formula	symmetry	theory	remark	static dielectric constant	experiment
rocksalt cobalt monoxide	Fm3̄m, cubic	PBEsol+U	on the crystal relaxed again in that	14.6	static permittivity 12.9 (298 K, at 100 Hz to 10 GHz)